Calculated properties

formula, space group, method, result
SnSi3GeC5, "C222_1, orthorhombic", DFT-r2SCAN, volume of the unit cell (40 atoms) 466.9 Å³
Ag5NiSn2 intermetallic, "R3m, rhombohedral", DFT-PBEsol, volume of the unit cell (hexagonal axes) 413.6 Å³; number of atoms in the cell 24
Ca2BiS (calcium bismuth sulfide), "R-3m, rhombohedral", r2SCAN+SOC, volume of the unit cell (hexagonal axes) 334.3 Å³; number of atoms in the cell 12
BaSr2Ge3O9, P4/mmm, DFT-r2SCAN, volume of the unit cell (Z = 1) 170.7 Å³